* MnPtPdNi (space group Pmmm, orthorhombic): PW91 unit cell volume 55.93 Å³, number of formula units Z 1
* Ca₂ZnWO₆ (space group R3, rhombohedral): MACE-MPA-0 (machine-learned potential) unit cell volume (hexagonal axes, 30 atoms) 373.6 Å³, volume per atom 12.45 Å³
* RbGdO₂ (space group R3̄m, rhombohedral): HSE06 unit cell volume (hexagonal axes, 12 atoms) 213.4 Å³
* Fe₃NiP₂ (space group Pmn2₁, orthorhombic): PBE unit cell volume (12 atoms) 131.9 Å³
* AlB2-type lutetium diboride (space group P6/mmm, hexagonal): PBEsol unit cell volume (3 atoms) 32.75 Å³
* AgCuIn₂S₄ (space group I4̄2m, tetragonal): r2SCAN unit cell volume 364.5 Å³, number of formula units Z 2
* CaGeOsO₅ (space group C2/c, monoclinic): PBEsol unit cell volume (Z = 4) 392.6 Å³
* anatase-type ZrO2 (space group I41/amd): PBEsol unit cell volume (12 atoms) 170.3 Å³, volume per atom 14.19 Å³
* BaRh₂Sn₃ (space group Cmcm, orthorhombic): r2SCAN unit cell volume (Z = 4) 564.2 Å³
* Al4Sb3P (space group P-43m): LDA unit cell volume 208.4 Å³, number of formula units Z 1, volume per atom 26.05 Å³
* Mg₈SeTe₇ (space group Pmm2, orthorhombic): r2SCAN unit cell volume 524.2 Å³, number of formula units Z 1
* Ge₇Si (space group Cm, monoclinic): PBEsol unit cell volume 361.1 Å³, number of formula units Z 2